Calculated properties

1. monoclinic Y4ScAlN6 (No. 12): DFT (r2SCAN) (remark: doubtful: the cell and its end members may not have kept one structure) ΔE_mix vs. Immm Y2ScN3 and Immm Y2AlN3 17.18 meV atom⁻¹